Task: estimate the linear response in r²SCAN result for YC4 (Cmcm).
Answer: EPC constant λ 0.27

Task: estimate the linear response in PBEsol result for L12 ThRh3.
Answer: EPC constant λ 0.31

Q: What does linear response in PBEsol give for intermetallic NaRaAu (Cmcm, no. 63)?
A: The EPC constant λ is 0.32.

Task: estimate the linear response in PBEsol result for intermetallic Ra3Pd2PtHg3 (P-62m, no. 189).
Answer: EPC constant λ 0.34